crystal & space group & case & functional & result & experiment \\
\hline
orthorhombic antiperovskite Ba$_3$SiO & - & - & r2SCAN+rVV10 & heat of formation -1.4 eV/atom & - \\
LaSn2 & Cmmm & - & DFT-PBEsol & theoretical bandgap energy 0.0 eV & - \\
CaNi$_3$ & R-3m & double counting: fixed, kelvin: 600 & PBEsol+DMFT at 600 K with a fixed double counting & share of the density of states projected onto magnetic ions at the poorer gap edge in dynamical mean-field theory (0 if there is no gap or a wide band sets it) 0.0 % & - \\
MgVO$_2$ & R-3m & - & r2SCAN+U & cell volume per atom 10 Å³ per atom & - \\
KBeAs & P2$_1$3 & - & r2SCAN+rVV10 & magnetization M 0.0 μB per atom & - \\
Li2RhAl & Fm-3m & - & DFT (r2SCAN) & magnetization M 0.0 μB per atom & - \\
HfZrN$_2$ & P-3m1 & -0.75% [11-20] uniaxial strain & MACE-MPA-0 (machine-learned potential) & cell volume per atom 12 Å³ per atom & - \\
Ba$_3$PbS & Pm-3m & - & DFT (r2SCAN) & crystal density 4.95 g/cc; decomposition energy (negative if stable) 162 meV/atom; cohesion energy 3.63 eV/atom; total DOS at the Fermi energy 0.04 per eV per atom & - \\
Ta$_2$HfC$_3$ & I4/mmm & in the Ta$_2$NbC$_3$ lattice & DFT-PBE & density of electronic states g(E) within roughly 0.2 eV on either side of the Fermi level 0.282 states/eV per atom & - \\
LiPbCl3 & R3c & - & DFT (r2SCAN) & theoretical min. direct gap 4.60 eV & - \\
RbCoF$_4$ & P4/mbm & - & r2SCAN+U & cell volume per atom 15 Å³ per atom & - \\
CdCl$_2$ & R-3m & - & r2SCAN, of the electrons alone, at long wavelengths & birefringence 0.155; optical refractive index 1.798 & refractive index = 1.714 (at 589 nm, least principal value) \\